crystal  symmetry  system  method  remark  result
HfSiSe$_{0.5}$S$_{0.5}$  P4/nmm  statistically disordered mixed crystal  r2SCAN+rVV10  -  atomic volume 17 Å^3/atom
CoNiCuSn  Amm2  1 + 1 superlattice  GGA-PBEsol  -  net magnetic moment μ 0.0 μB/atom
N$_6$SnSr$_7$  Pbcn  -  r²SCAN  -  energy above the hull (EAH) 28 meV per atom; energy of cohesion 3.87 eV atom⁻¹; volumetric mass density 4.92 g/cc; formation energy E$_f$ calculated with spin–orbit coupling (SOC) -0.685 eV atom⁻¹
Mg3Zn2Ga  P4/mmm  -  r²SCAN  -  spectral width of the hyperbolic regime 0.00 eV; mean imaginary part of the interband dielectric function from 800 to 2500 nm 51
CuSbSeTh  P2$_1$/c  -  r²SCAN  -  volumetric mass density 8.77 g/cc; decomposition energy ΔE$_d$ (compound minus competing phases) 66 meV per atom; energy of cohesion 4.78 eV atom⁻¹; total DOS at the Fermi energy 0.02 per eV per atom
Pnma Sr2Ge(001) on C2/m As2Te3(100)  -  -  r2SCAN+rVV10  -  ideal work of separation (W$_{sep}$) 0.99 J/m^2; shortest interatomic distance across the interface 2.80 angstrom; interfacial dipole energy -1.72 eV
Br$_2$CuFTl  P4/mmm  -  HSE  -  calculated band gap E$_g$ 0.0 eV
CsIrO$_3$  P6$_3$/mmc  -  HSE  -  calculated band gap E$_g$ 0.0 eV
Bi$_2$Mg  Cmcm  -  r2SCAN+rVV10  -  Bi 6s electron count per atom (filled states) 1.9; Bi 6s-band center vs. E$_F$ (occupied states) -10.72 eV; Bi 6p electron count per atom (filled states) 3.5; Bi 6p-band center vs. E$_F$ (occupied states) -2.40 eV
SrCa2CuF8  P-1  -  r²SCAN  -  net magnetic moment μ 0.1 μB/atom
HgS$_3$Se$_2$Zn$_4$  Imm2  (100) in-plane biaxial strain of +1.2%  GGA-PBEsol  -  strain energy 2.174 meV per atom; average in-plane stress (σ$_{xx}$ + σ$_{yy}$)/2 (tensile > 0) 1.448 GPa
Co$_2$HgPt$_8$Zn  I4/mmm  -  r²SCAN  -  atomic volume 15 Å^3/atom
chalcopyrite magnesium silicon diphosphide  -  Si self-interstitial, growth conditions most conducive to defect formation  r2SCAN with HSE06 band edges  further charges may be stable  E$_{form}$ at the VBM (q = +2) 1.50 eV; E$_{form}$ at the VBM (q = +1) 2.42 eV; E$_{form}$ at the VBM (q = 0) 3.34 eV
Ca$_3$LaO$_{12}$Ti$_4$  Pm  substitutional N impurity at the O site (site 4 of 8), substituted fraction x = 1/24  r²SCAN  -  density of electronic states g(E) within roughly 0.4 eV on either side of the Fermi level 0.167 states/eV per atom
GdPtSn  Pnma  -  r²SCAN  -  average Bader volume of Gd 17.8 Å3; average Bader volume of Pt 27.2 Å3; average Bader volume of Sn 21.7 Å3
F$_{12}$MnSb$_2$  P-1  -  r2SCAN+U+rVV10  -  frequency-pressure slope of the highest phonon mode 2.7 cm-1/GPa; Grüneisen parameter of the highest-frequency mode 0.10; lowest mode gamma of vibrations at 50 cm-1 or higher -0.1; B 25 GPa
SrB2S4  P21/c  Si on B's site, site 4e at 0.47 0.58 0.57, in the growth that favours it most  r2SCAN with HSE06 band edges  -  formation energy (E$_F$ = E$_g$/2) 1.15 eV
IrPt$_2$Y$_3$Zn$_3$  P-62m  -  r²SCAN  -  Im ε$_{inter}$ at ħω = 0.5 eV 100; Im ε$_{inter}$ at ħω = 0.75 eV 57; Im ε$_{inter}$ at ħω = 1 eV 35; Im ε$_{inter}$ at ħω = 1.25 eV 31; Im ε$_{inter}$ at ħω = 1.5 eV 26; Im ε$_{inter}$ at ħω = 2 eV 13
Al$_2$SmZn$_2$  I4/mmm  -  r²SCAN  -  second-order elastic constant C$_{11}$ 154 GPa; second-order elastic constant C$_{12}$ 41.9 GPa; second-order elastic constant C$_{13}$ 65.9 GPa; second-order elastic constant C$_{33}$ 136 GPa; second-order elastic constant C$_{44}$ 70.8 GPa; second-order elastic constant C$_{66}$ 64.0 GPa
InGaB2N4  P3m1  -  HSE03  -  calculated E$_g$ (direct) 1.700 eV; median energy of optical transitions 9.090 eV
Ir$_2$La$_2$Mg  C2/c  -  r²SCAN  -  bulk modulus 83 GPa
Br$_5$CsPu$_2$  Immm  -  r2SCAN+rVV10  -  atomic volume 34 Å^3/atom
B$_2$IrNi$_3$  C2/m  -  r²SCAN  -  formation energy per atom -0.2 eV atom⁻¹
CoNiV$_6$  Pm-3  -  r²SCAN  -  450 nm reflectance 62 %; 550 nm reflectance 71 %; 633 nm reflectance 71 %; 650 nm reflectance 71 %